Simulation summary

trigonal SrGaSiH (space group P3m1) was studied in PBEsol, where its unit cell volume equals 72.24 Å³ and its number of formula units Z equals 1.
cubic NdB6 (space group Pm-3m) was studied in r²SCAN, where its unit cell volume equals 70.35 Å³ and its number of atoms in the cell equals 7.
Within r²SCAN, hexagonal ScPdIn (space group P-62m) is found to have a unit-cell volume (Z = 3) of 173.8 Å³.
Hf2TaWC4 (space group Cmmm) was studied in PET-OMat-S (machine-learned potential), where its unit cell volume (16 atoms) equals 185.1 Å³ and its volume per atom equals 11.57 Å³.
monoclinic CsGaTeS (space group C2/c) was studied in r²SCAN, where its unit cell volume equals 2237 Å³ and its number of formula units Z equals 16.
Within r2SCAN+rVV10, NiHf2S4 (space group Cm) is found to have a cell volume V of 261.4 Å³ and a number of atoms in the cell of 14.
C18H10S2 (space group P21/c) was studied in rVV10, where its unit-cell volume equals 615.4 Å³ and its number of atoms in the cell equals 60.
Within r²SCAN, monoclinic PbZrO3 (space group P2_1/m) is found to have a unit cell volume (Z = 2) of 139.9 Å³.
Within PBEsol, orthorhombic Ca2Ag3Au3Ga4 (space group Imm2) is found to have a cell volume (24 atoms) of 456.7 Å³.
popovite (Cu5O2(AsO4)2) was studied in r2SCAN+U, where its unit cell volume equals 196.5 Å³, its number of atoms in the cell equals 17 and its volume per atom equals 11.56 Å³.
Within r2SCAN+rVV10, monoclinic PdIn2O4 (space group P2_1/c) is found to have a unit cell volume of 172.2 Å³ and a number of atoms in the cell of 14.
Within r²SCAN, tetragonal Ag3NbS4 (space group I-42m) is found to have a volume of the unit cell of 375.7 Å³ and a number of formula units Z of 2.
Within r2SCAN+rVV10, Ag2CuSbO4 (space group P-1) is found to have a unit-cell volume (24 atoms) of 339.8 Å³.
zinc blende ZnS was studied in PBE, where its unit cell volume (8 atoms) equals 161.5 Å³.
Within PET-OMAD-S (machine-learned potential), orthorhombic Ru3Ir (space group Pmm2) is found to have a cell volume V (Z = 1) of 53.91 Å³.
Within SevenNet-l3i5 (machine-learned potential), orthorhombic FeNi3B2 (space group Fmm2) is found to have a cell volume of 209.8 Å³ and a number of atoms in the cell of 24.